compound, space group, theory, remark, spin polarisation of a current along its best direction [%], largest altermagnetic splitting [eV], mean altermagnetic splitting [eV]
Cu2MoO5, No. 2, r²SCAN+U, not an altermagnet, 0.00, 0.00, 0.000